Formula, Space group, Theory, Elastic Debye temperature [K]
Ca4N2BrI, R-3m, PBEsol, 371.3
Ta2W2Cu, C2/m, PBEsol, 284.1
Sb2O2S, Pnnm, PBEsol, 315.5
Ti3AlN, Cmcm, HSE06, 707.8
Re5Fe3, Cmmm, LDA, 445.8
monoclinic V6C5, C2/m, PBEsol, 886.5
Hf2SeS, Imma, BEEF-vdW, 267.3
In2GaAsP2, Cm, PBEsol, 240.5